SnGeTe (P4/nmm, No. 129) by hybrid DFT (HSE06) → formation energy 0.13 eV/atom